Simulation summary

zinc-blende BeSe (F-43m) was studied in PET-OMAD-S (machine-learned potential), where its cell volume V (8 atoms) equals 135.1 Å³ and its volume per atom equals 16.89 Å³.

Within DFT (r2SCAN), NiZn$_3$ (No. 139) is found to have a cell volume V of 100.6 Å³ and a number of atoms in the cell of 8.

YGa$_3$ (No. 221) was studied in DFT (LDA), where its cell volume V equals 72.02 Å³, its number of formula units Z equals 1 and its volume per atom equals 18.00 Å³.

Within DFT (PBEsol), Cd$_3$S$_2$Se (No. 15) is found to have a cell volume V (Z = 4) of 494.9 Å³.

CaZrCl$_6$ (No. 225) was studied in DFT (PBEsol), where its cell volume V equals 1096 Å³ and its number of atoms in the cell equals 32.

Sr$_4$S$_3$ (No. 166) was studied in DFT (r2SCAN), where its cell volume V (hexagonal axes, 21 atoms) equals 664.6 Å³.

zinc-blende HgSe (No. 216) was studied in PBE+D3, where its cell volume V equals 237.3 Å³ and its number of atoms in the cell equals 8.

Within DFT (PBE), ZrGe$_4$SiN$_8$ (No. 12) is found to have a cell volume V of 298.3 Å³ and a number of atoms in the cell of 28.

Within DFT (r2SCAN), Mg$_7$Cd$_5$O$_{12}$ (No. 164) is found to have a cell volume V of 260.6 Å³ and a number of atoms in the cell of 24.

RbNaAu$_2$SeS (No. 38) was studied in hybrid DFT (HSE06), where its cell volume V equals 366.2 Å³, its number of atoms in the cell equals 12 and its volume per atom equals 30.51 Å³.

CdZnSn$_2$Sb$_4$ (No. 119) was studied in r²SCAN+rVV10, where its cell volume V equals 422.6 Å³, its number of formula units Z equals 2 and its volume per atom equals 26.41 Å³.

Within r²SCAN+U, Cs$_4$Co$_3$O$_8$ (No. 81) is found to have a cell volume V (Z = 1) of 300.0 Å³.

In4Ga2P3As3 (P-4m2) was studied in SG4, where its cell volume V (Z = 1) equals 296.8 Å³.

NpPt (No. 63) was studied in DFT (r2SCAN), where its cell volume V equals 186.0 Å³ and its number of atoms in the cell equals 8.

Within DFT (r2SCAN), KIrS$_2$ (No. 164) is found to have a cell volume V of 81.34 Å³ and a number of atoms in the cell of 4.

Fe2NiAl (F-43m) was studied in DFT (PBEsol), where its cell volume V (16 atoms) equals 181.1 Å³ and its volume per atom equals 11.32 Å³.

MgRuAs (No. 129) was studied in hybrid DFT (HSE06), where its cell volume V (6 atoms) equals 100.9 Å³.

Within TM, Y$_2$Al$_2$Se (No. 166) is found to have a cell volume V (hexagonal axes, 15 atoms) of 339.5 Å³.

Within DFT (r2SCAN), CuAuGa$_4$ (No. 123) is found to have a cell volume V (Z = 1) of 103.8 Å³.

CsKSn$_2$O$_3$ (No. 166) was studied in DFT (PBE), where its cell volume V (hexagonal axes) equals 524.4 Å³, its number of formula units Z equals 3 and its volume per atom equals 24.97 Å³.

Mg3Cd (P63/mmc) was studied in SCAN, where its cell volume V (8 atoms) equals 167.4 Å³ and its volume per atom equals 20.92 Å³.

Within r²SCAN+rVV10, cubic antiperovskite Li$_3$HS is found to have a cell volume V of 54.05 Å³ and a number of atoms in the cell of 5.

Within DFT (r2SCAN), SrMnF6 (R-3m) is found to have a cell volume V (hexagonal axes, 24 atoms) of 296.6 Å³.

GaAlO$_3$ (No. 148) was studied in MACE-MPA-0 (machine-learned potential), where its cell volume V (hexagonal axes, 60 atoms) equals 561.4 Å³ and its volume per atom equals 9.356 Å³.

CdMg$_2$STe$_2$ (No. 21) was studied in SevenNet-l3i5 (machine-learned potential), where its cell volume V (12 atoms) equals 330.2 Å³.

Within DFT (r2SCAN), Mn2Fe2Rh4B (P4/mmm) is found to have a cell volume V of 118.4 Å³ and a number of atoms in the cell of 9.

Within DFT (PBEsol), ZrInZn2 (I-4m2) is found to have a cell volume V (Z = 2) of 145.9 Å³ and a volume per atom of 18.24 Å³.

YTiSbO$_6$ (No. 149) was studied in hybrid DFT (HSE06), where its cell volume V equals 111.9 Å³ and its number of atoms in the cell equals 9.

NiMn2N2 (C2/m) was studied in DFT (r2SCAN), where its cell volume V equals 219.0 Å³, its number of atoms in the cell equals 20 and its volume per atom equals 10.95 Å³.

monoclinic AgO was studied in DFT (r2SCAN), where its cell volume V (8 atoms) equals 108.2 Å³ and its volume per atom equals 13.53 Å³.

Within DFT (PBEsol), Ca$_3$IrSn$_3$ (No. 12) is found to have a cell volume V (28 atoms) of 727.4 Å³ and a volume per atom of 25.98 Å³.

Tl$_3$Ge (No. 194) was studied in DFT (PBE) (remark: doubtful: it relaxed to a cell whose proportions differ from the given one's by over 8%), where its cell volume V equals 232.4 Å³ and its number of atoms in the cell equals 8.